Compound & Symmetry & Method & Softest optical mode frequency at q = 0 (negative if unstable) [cm-1] & Mean linear thermal expansivity at 300 K [×10⁻⁶ K⁻¹] & Grüneisen parameter at 300 K & Constant-pressure heat capacity at 300 K [J/(mol K)] & 298.15 K entropy [J/(mol K)] \\
\hline
AlIn$_{3}$As$_{4}$ & I$\bar{4}$2m & PET-OMAD-S (machine-learned potential) & 51.59 & 4.388 & 0.510 & 187.84 & 296.24 \\